DFT results

[r²SCAN] MgAu2Ga in P63/mmc: highest phonon energy ħω_max = 28 meV
[r²SCAN] Pd5ZnP in P4/mmm: highest phonon energy ħω_max = 41 meV